Simulation summary

With PBEsol, we obtain for ZnAgSb (No. 216) a wavenumber of the lowest-lying optical phonon at the Brillouin zone centre (negative if imaginary) of 92.89 cm^-1.

With PET-OMAD-S (machine-learned potential), we obtain for RbLuS2 (No. 166) an elastic stiffness coefficient c44 of 27.48 GPa, a Voigt-Reuss-Hill Poisson ratio ν_VRH of 0.270, an isotropic aggregate VP of 3.697 km/s, a polycrystalline shear wave velocity of 2.075 km/s and a θD from the mean sound velocity of 233.8 K.

Calculations on ScAlN2 (No. 115) with GW (G0W0 from PBE) yield a calculated electronic band gap of 3.2 eV.

With SevenNet-0+D3(BJ) (machine-learned potential), we obtain for a nanosheet of MoSTe (No. 164) (3 layers) a cleavage energy Ecl of 0.6 J/m^2.

Calculations on LiBa2Si3 (No. 69) with PBE yield a total magnetic moment per atom of 0.0 Bohr magnetons per atom.

Calculations on zinc-blende GaSb (F-43m) (+3% uniaxial strain along [001]) with r2SCAN+rVV10 yield a calculated min. direct gap of 0.296 eV. As measured, unstrained GaSb (sphalerite, F-43m) has a band gap of 0.68 eV (298 K).

With PBEsol, we obtain for Cu2ZnGa (Pmmn) a mean linear thermal expansion coefficient at 300 K (full QHA, PBEsol) of 21.9 ×10⁻⁶ K⁻¹ and an absolute ratio of negative- to positive-Grüneisen mode contributions to thermal expansion at 300 K (PBEsol) of 0.0 %.

Calculations on Li4HgAs2 (No. 46) with r2SCAN yield a ΔEf of -0.6 eV per atom.